Computed values

Within GGA-PBEsol, NbGeSb (space group P4/nmm) is found to have a density of states within about 0.2 eV of the Fermi level of 0.260 states/eV per atom, a Drude plasma energy (mean over directions) of 2.240 eV, a Drude plasma energy (in the basal plane) of 2.268 eV, a Drude plasma energy (along c) of 2.183 eV, a resistivity times mean free path, ρλ (mean over directions) of 42.27 10⁻¹⁶ Ω m² and a resistivity times mean free path, ρλ (in the basal plane) of 39.10 10⁻¹⁶ Ω m². TaVC2 (space group P-6m2) was studied in r²SCAN, where its density of states within about 0.2 eV of the Fermi level equals 0.918 states/eV per atom, its mean Fermi velocity equals 2.807 10⁵ m/s, its shear modulus (Hill average) equals 116.1 GPa, its Young's modulus (Hill average) equals 307.9 GPa, its elastic constant C11 equals 503.9 GPa and its elastic constant C12 equals 181.0 GPa. rock-salt ScS (space group Fm-3m) (+2.4% uniaxial strain along [001], other dimensions held) was studied in LDA, where its density of states within about 0.2 eV of the Fermi level equals 0.532 states/eV per atom and its mean Fermi velocity equals 7.104 10⁵ m/s. Within RPBE, VWN2 (space group Imm2) is found to have a density of states within about 0.2 eV of the Fermi level of 0.543 states/eV per atom and a mean Fermi velocity of 3.732 10⁵ m/s. Within GGA-PBE, HfV3N4 (space group P4/mmm) (using the HfTi3N4 cell parameters) (remark: doubtful) is found to have a density of states within about 0.2 eV of the Fermi level of 0.877 states/eV per atom, a spin polarisation near the Fermi level of 22.31 % and a largest spin moment on one atom of 1.039 μB. Within GGA-PBEsol, Mn2NiCdSb2 (space group R3m) is found to have a density of states within about 0.2 eV of the Fermi level of 0.542 states/eV per atom, a spin polarisation near the Fermi level of -14.78 % and a largest spin moment on one atom of 3.841 μB. Within r²SCAN, GaAl2AsN4 (space group I-42m) is found to have a density of states within about 0.2 eV of the Fermi level of 0.075 states/eV per atom. TiAl3-type TaGa3 (+2.4% biaxial strain parallel to (001)) was studied in GGA-PBE, where its density of states within about 0.2 eV of the Fermi level equals 0.231 states/eV per atom, its mean Fermi velocity equals 3.643 10⁵ m/s, its energy relative to the unstrained cell equals 16.11 meV/atom and its mean in-plane stress, positive in tension equals 5.911 GPa. BN (space group P-6m2) (WC-type input structure) was studied in LDA, where its density of states within about 0.2 eV of the Fermi level equals 0.218 states/eV per atom and its mean Fermi velocity equals 8.629 10⁵ m/s. Within AM05, AgTi3 (space group I4/mmm) (on the lattice of AgAl3) is found to have a density of states within about 0.2 eV of the Fermi level of 1.562 states/eV per atom and a mean Fermi velocity of 1.782 10⁵ m/s. A sheet of TiSe2 (two layers, parallel, Se over Ti) was studied in rev-vdW-DF2, where its density of states within about 0.2 eV of the Fermi level equals 0.313 states/eV per atom. Pt2Co2SiGe3 (space group Pm) was studied in r2SCAN+rVV10, where its density of states within about 0.2 eV of the Fermi level equals 0.175 states/eV per atom.